Simulation summary

DFT (r2SCAN) gives cubic SiS$_2$ in Fd$\bar{3}$m a unit-cell volume of 901.8 Å³, a number of atoms in the cell of 24 and a volume per atom of 37.57 Å³.

DFT-PBEsol predicts that orthorhombic VMoSi$_4$ in F222 has a unit-cell volume (Z = 4) of 310.3 Å³.

hybrid DFT (HSE06) gives delta-Y$_2$S$_3$ a unit cell volume (30 atoms) of 712.2 Å³ and a volume per atom of 23.74 Å³.

DFT-PBE predicts that tetragonal GeTiO$_3$ in P4mm has a unit-cell volume of 66.32 Å³, a number of atoms in the cell of 5 and a volume per atom of 13.26 Å³.

DFT (r2SCAN) predicts that MgSnBi2 in Pmmn, #59 has a unit-cell volume of 232.6 Å³, a number of atoms in the cell of 8 and a volume per atom of 29.07 Å³.

WC gives orthorhombic BaYCuSe$_3$ in Cmcm a unit cell volume of 604.1 Å³ and a number of formula units Z of 4.

hybrid DFT (HSE06) gives tetragonal CaAg$_2$Al$_2$ in P4/nmm a cell volume of 209.8 Å³, a number of atoms in the cell of 10 and a volume per atom of 20.98 Å³.

r2SCAN+rVV10 predicts that monoclinic AgCuZrTe$_3$ in C2/m has a unit cell volume (24 atoms) of 637.2 Å³ and a volume per atom of 26.55 Å³.